DFT results

Formula; Symmetry; System; Functional; Lattice thermal conductivity within one 100 nm grain (a) [W/(m K)]; Lattice thermal conductivity within one 100 nm grain (b) [W/(m K)]; Lattice thermal conductivity within one 100 nm grain (c) [W/(m K)]
rhombohedral Sc6MoO12; R-3, #148; at 600 K; r2SCAN meta-GGA; 2.5; 2.5; 3.1